Calculated properties

formula	space group	theory	result
GdMg	P4/mmm	r2SCAN	L* 73; CIE b* -4; C* 5
SrIr4In6	I-42m	r2SCAN	L* 71; a* 0.00; CIE b* 4; C* 4
Au6Zn8Sn	R-3	r2SCAN	L* 85; a* 2; CIE b* -1; C* 2
RhCu4Zn5	P4/mmm	r2SCAN	L* 85; a* 4; CIE b* 9; C* 10